Calculations on In8CoLi2 [P4/mmm] with r²SCAN yield a crystallographic density Dx of 6.88 g/cm^3, an energy relative to competing phases of 23 meV/atom, a cohesive energy (E_coh) of 2.59 eV atom⁻¹ and a DOS(EF) of 0.35 per eV per atom.
Calculations on GaZrPt2 [Fm-3m] with r²SCAN yield an E_form of -0.90 eV atom⁻¹.
With r²SCAN, we obtain for Au2SnBi [Pm] a resistivity–mean free path product along the worst axis of 11.6 ×10⁻¹⁶ Ω m².
With r²SCAN, we obtain for ordered CsZnAs0.25P0.75 [Imm2] a cell volume per atom of 28.9 A^3/atom.
With r²SCAN, we obtain for V4Ru5Ir [C2/m] a 11 component of the elastic stiffness tensor in Voigt notation of 433 GPa, a 12 component of the elastic stiffness tensor in Voigt notation of 220 GPa, a 13 component of the elastic stiffness tensor in Voigt notation of 192 GPa, a 22 component of the elastic stiffness tensor in Voigt notation of 421 GPa, a 23 component of the elastic stiffness tensor in Voigt notation of 215 GPa and a 33 component of the elastic stiffness tensor in Voigt notation of 451 GPa.
Calculations on Bi2Ag2O2SeS [P4mm] with HSE06 + spin-orbit coupling yield an undoped Seebeck coefficient at 600 K in the density-of-states scattering model of -749 μV K⁻¹ and an undoped Seebeck coefficient at 900 K in the density-of-states scattering model of -503 μV K⁻¹.
With r²SCAN, we obtain for RuNi14Fe [Amm2] an electric field gradient (EFG) Vzz at iron nuclei of -3.24 ×10²¹ V/m², an EFG asymmetry parameter η at the Fe site of 0.01, an electric field gradient (EFG) Vzz at ruthenium nuclei of -2.45 ×10²¹ V/m², an EFG asymmetry parameter η at the Ru site of 0.12, a Ru NQCC (absolute value) of 27.2 MHz and a highest Ru NQR frequency of 8.14 MHz.
Calculations on chalcopyrite CuBS2 (+1% uniaxial strain along [110]) with GGA-PBEsol yield a lowest ω_opt(Γ) (< 0 if imaginary) of 100.6 cm^-1, a mean high-frequency relative permittivity of 8.646 and a n∞ (orientational average) of 2.941.
With r2SCAN+U+rVV10 shifted to the HSE06 gap, we obtain for CrCaNaCl6 [P-31c] an ordinary-ray index of refraction at a wavelength of 589 nm of 1.81 and a n (E ∥ c, λ = 589 nm) of 1.79.
With r2SCAN with HSE06 band edges, we obtain for the point defect Ba_i in brownmillerite barium indate (remark: further charges may be stable) an ε(2+/+) − Ev of 2.11 eV, an Ec − ε(2+/+) of 0.08 eV, an ε(+/0) − Ev of 2.17 eV and an Ec − ε(+/0) of 0.02 eV.
With B3LYP, we obtain for tin monosulfide [P3m1] a theoretical electronic band gap of 1.23 eV. As measured, SnS (orthorhombic, Pnma) has a band gap of 1.1 eV (approximate).
Calculations on C16H11CdIN2O [P-1] with HSE06 yield a theoretical direct gap Eg^dir of 2.43 eV, a theoretical band gap including spin-orbit coupling of 2.40 eV and a theoretical lowest direct energy gap with spin–orbit effects of 2.42 eV.